Computed values

1. AmAsS (P4/nmm): r2SCAN meta-GGA cell volume 129.2 Å³, number of formula units Z 2, volume per atom 21.54 Å³
2. Sb4Se3 (R-3m): r2SCAN+rVV10 unit cell volume (hexagonal axes) 597.0 Å³, number of formula units Z 3, volume per atom 28.43 Å³
3. FeSnF5 (P-1): DFT (PBE) cell volume V (Z = 2) 233.7 Å³, volume per atom 16.69 Å³
4. FeCoGe4 (Cmmm): DFT (PBEsol) unit-cell volume 195.2 Å³, number of formula units Z 2, volume per atom 16.27 Å³